Computed values

When W$_{2}$GeSiO$_{8}$ (P-4m2, tetragonal) is calculated with PET-OMat-S (machine-learned potential), the cell volume V is 318.2 Å³, the number of formula units Z is 1 and the volume per atom is 26.52 Å³. We ran GGA-PBEsol on La6ZnIn (I4/mmm) and found that its cell volume V is 492.1 Å³ and its number of formula units Z is 2. We ran r²SCAN on Rb$_{2}$Pt(CN)$_{4}$ (Imma, orthorhombic) and found that its cell volume V (44 atoms) is 928.4 Å³. We ran PET-OMAD-S (machine-learned potential) on KCl (P6$_{3}$/mmc, hexagonal) and found that its cell volume V is 150.1 Å³ and its number of atoms in the cell is 4. We ran GGA-PBEsol on Rb2NaYbF6 (Fm-3m) and found that its cell volume V is 678.8 Å³ and its number of formula units Z is 4. We ran r²SCAN on CdZn$_{2}$SSe$_{2}$ (I-4m2, tetragonal) and found that its cell volume V (Z = 2) is 281.7 Å³. When CuS (F-43m, cubic) is calculated with PET-OMAD-S (machine-learned potential), the cell volume V (Z = 4) is 134.7 Å³. When HgPbF6 (R-3) is calculated with GGA-PBEsol (remark: doubtful), the cell volume V (hexagonal axes) is 400.4 Å³ and the number of formula units Z is 3.